Simulation summary

Q: What does GGA-PBEsol give for Pt5Rh (C2/m)?
A: The unit cell volume is 177.4 Å³ and the number of formula units Z is 2.

Task: estimate the GGA-PBEsol result for AlCr4V (P4/mmm).
Answer: cell volume V (Z = 1) 72.20 Å³

Q: What does SG4 give for Sn2ZnCdCs4 (C2/m)?
A: The conventional cell volume is 691.7 Å³, the number of atoms in the cell is 16 and the volume per atom is 43.23 Å³.

Task: estimate the GGA-PBEsol result for SnCdAg2Te3Se (Cm).
Answer: cell volume (Z = 2) 501.0 Å³

Q: What does vdW-DF2 give for ScCuS2 (P-4m2)?
A: The cell volume is 92.44 Å³ and the number of formula units Z is 1.

Task: estimate the r²SCAN result for NiRhLu2 (P4/mmm).
Answer: unit-cell volume (Z = 1) 72.31 Å³

Task: estimate the GGA-PBEsol result for Rb3CsP2I10 (Pmm2).
Answer: unit cell volume 694.2 Å³ and number of formula units Z 1

Task: estimate the r²SCAN+D3(BJ) result for CaCd3O4 (Pm-3m).
Answer: unit cell volume (Z = 1) 104.1 Å³ and volume per atom 13.02 Å³

Q: What does r²SCAN give for InCs2F5 (Cmmm)?
A: The conventional cell volume (16 atoms) is 343.7 Å³.

Q: What does PW91 give for InLi2 (Cmcm)?
A: The unit cell volume is 227.1 Å³ and the number of formula units Z is 4.

Q: What does GGA-PBEsol give for Zn2CuTi3 (P4mm)?
A: The volume of the unit cell is 87.70 Å³, the number of formula units Z is 1 and the volume per atom is 14.62 Å³.

Task: estimate the DFT-LDA result for Ga2ZnSiP4 (I-42m).
Answer: conventional cell volume (Z = 2) 306.6 Å³